Computed values

compound  symmetry  system  functional  remark  result
orthorhombic YPdAl  Pbcm, #57  -  DFT-r2SCAN  -  mean Bader charge (Y) 1.62 e; mean Bader charge (Pd) -2.25 e; mean Bader charge (Al) 0.63 e
rhombohedral Sr2Au15Sn2  R-3m, #166  -  DFT-r2SCAN  -  plasma frequency 4.08 eV; rms Fermi velocity 6.31 ×10⁵ m/s; resistivity times mean free path 19.8 ×10⁻¹⁶ Ω m²; lowest plasma frequency 3.54 eV; highest plasma frequency 4.99 eV; resistivity times mean free path along best axis 14.4 ×10⁻¹⁶ Ω m²
Fm-3m YB12(111) on Fm-3m Rb2Te(111)  -  -  r2SCAN+rVV10  -  shortest distance across 3.22 Å
trigonal SrRuIrS6  P312, #149  -  DFT-PBEsol  -  bulk modulus 64 GPa
orthorhombic Pd5PtAg6  Immm, #71  -  DFT-r2SCAN  -  computed band gap 0.00 eV
triclinic KAg2PtF8  P-1, #2  -  DFT-HSE06  -  sizes of the largest moments within atomic spheres (Ag) 0.29 μB; sizes of the largest moments within atomic spheres (F) 0.17 μB
NbV2Co9  P4/mmm  -  DFT-r2SCAN  -  mean Bader charge (Nb) 1.21 e; mean Bader charge (V) 1.09 e; mean Bader charge (Co) -0.38 e
β1-Ni3Si  -  +4.5% shear deformation between [110] and [001]  GFN1-xTB (tight binding)  without LO-TO splitting  highest zone-center phonon frequency 168 cm-1
cubic RbBi2  Fd-3m, #227  -  r2SCAN+rVV10  -  interband ε2 (3 eV) 1.6; interband ε2 (5 eV) 5.9
orthorhombic MgHfZrIn  Pmma, #51  SL with (m, n) = (1, 1)  DFT-HSE06  -  formation energy -0.15 eV/atom
triclinic Li3Al(BO3)2  P-1, #2  -  r2SCAN shifted to the HSE06 gap  -  refractive index at 589 nm (at 39° from b) 1.54; refractive index at 589 nm (at 12° from a) 1.59; refractive index at 589 nm (at 53° from b) 1.61
4H-Ge  -  point defect N_{Ge}, 4f position, fractional coordinates 1/3, 2/3, 0.16, growth conditions that best promote this defect  r2SCAN with HSE06 band edges  -  formation energy with Fermi level at valence band top (charge +1) 3.35 eV; formation energy with Fermi level at valence band top (charge -1) 3.63 eV
SrSn2F6  C2/c  -  DFT-r2SCAN  -  energy above hull 38 meV/atom; cohesive energy 4.51 eV/atom; density 4.76 g/cm³; formation energy with spin-orbit coupling -2.988 eV/atom
tetragonal Fe2CrCSn  P4/mmm, #123  -  DFT-HSE06  doubtful  formation energy 0.16 eV/atom
hexagonal ordered Rb0.5K0.5S  P-62m, #189  -  r2SCAN+rVV10  -  volume 31.9 Å³/atom
orthorhombic Rb2Se3  Cmc2_1, #36  -  r2SCAN and r2SCAN+rVV10  -  electronic permittivity 5.08; ionic permittivity 2.54; refractive index 2.25; birefringence 0.708; reflectance below the gap 0.149; electronic polarisability 22.7 Å³ per formula unit